Sr₂CuAuAl₄ (space group Amm2, orthorhombic) was studied in r2SCAN, where its computed bandgap energy equals 0.00 eV.
Within HSEsol, BaMnSO (space group P2₁/m, monoclinic) (using the BaCoSO cell parameters) is found to have a computed bandgap energy of 2.95 eV.
Within HSE06, Mn₆O₁₁F (space group C2, monoclinic) is found to have a computed bandgap energy of 0.00 eV.
ZrCu2P2 (space group P-3m1) was studied in HSE06, where its computed bandgap energy equals 0.00 eV.
Within r2SCAN+rVV10, Tl₈PbSnTe₆ (space group I4/m, tetragonal) (remark: without spin-orbit coupling) is found to have a computed bandgap energy of 0.30 eV.
K₆RaBr₈ (space group Fm-3m, cubic) was studied in HSE06, where its computed bandgap energy equals 5.63 eV.
IrSbS (space group P2₁/c, monoclinic) was studied in PBEsol, where its computed bandgap energy equals 0.59 eV.
Within r2SCAN+U+rVV10, Cs2MgNiBr6 (space group R-3m) is found to have a computed bandgap energy of 2.21 eV.
Within r2SCAN, Hf₃Zr₂C₂ (space group P2₁/m, monoclinic) is found to have a computed bandgap energy of 0.00 eV.
ordered LaIn₀.₅Ga₁.₅Al₂ (space group Amm2, orthorhombic) (-0.8% uniaxial strain parallel to [001]) was studied in PBEsol+SOC, where its computed bandgap energy equals 0.00 eV.
Within WC, ScZrTi₂Sb₂ (space group I4mm, tetragonal) is found to have a computed bandgap energy of 0.00 eV.
Ca₆STeSe₄ (space group C2/m, monoclinic) was studied in AM05, where its computed bandgap energy equals 1.85 eV.
SrInAlGe2 (space group P3m1) was studied in HSE06, where its computed bandgap energy equals 0.00 eV.
Al2PAs (space group P21/m) was studied in HSE06, where its computed bandgap energy equals 0.99 eV.
Within HSE06, C₁₃H₁₁Cl₂N₂Sb (space group P2₁/m, monoclinic) is found to have a computed bandgap energy of 2.90 eV.
KTl2Cu2Br7 (space group I4/mmm) was studied in HSE06, where its computed bandgap energy equals 0.00 eV.
Within r2SCAN, Nb₃O₅ (space group Cc, monoclinic) is found to have a computed bandgap energy of 0.19 eV.
Within HSE06, HgGeSe (space group P3m1, trigonal) is found to have a computed bandgap energy of 0.33 eV.
Within HSE06, Li₃NbS₄ (space group P-43m, cubic) is found to have a computed bandgap energy of 3.76 eV.
Within HSE06, LaYO₃ (space group Imma, orthorhombic) is found to have a computed bandgap energy of 5.21 eV.
Within r2SCAN, MnAg4Au4 (space group I4/mmm) is found to have a computed bandgap energy of 0.00 eV.
KLaO₂ (space group R-3m, rhombohedral) was studied in HSEsol, where its computed bandgap energy equals 5.14 eV.
Within HSE06, BiUTe (space group P4/nmm, tetragonal) is found to have a computed bandgap energy of 0.00 eV.
Within N12-SX, Hf3ZrAs4O2 (space group Amm2) is found to have a computed bandgap energy of 0.00 eV.
Within HSE06, CsNaPuO3 (space group P21/m) is found to have a computed bandgap energy of 2.73 eV.
Within LDA, the (0 1 0) facet of NbMo₄ (space group Fmmm, orthorhombic) (9.0 Å slab) is found to have a computed bandgap energy of 0.00 eV.
Within r2SCANh, In₂MnSnS₄ (space group I-42m, tetragonal) is found to have a computed bandgap energy of 0.81 eV.
Within r2SCAN0, TaNbO₅ (space group P4/nmm, tetragonal) is found to have a computed bandgap energy of 5.18 eV.
TiFeN (space group P4/nmm, tetragonal) (parallel (FM) spin order) was studied in HSE06, where its computed bandgap energy equals 0.00 eV.
MgGe₃Te₄ (space group Cm, monoclinic) was studied in HSE06, where its computed bandgap energy equals 0.52 eV.
When Mg0.5Zn0.5O (alloy) is measured, the band gap is 4.5 eV (film, metastable solid solution). ordered Mg₀.₅Zn₀.₅O (space group Pmc2₁, orthorhombic) was studied in HSE06, where its computed bandgap energy equals 3.84 eV.
In experiments on Mg2SiO4 (Pnma), the band gap is 8.4 eV (forsterite, single crystal). forsterite (Mg₂SiO₄) was studied in HSE06, where its computed bandgap energy equals 6.69 eV.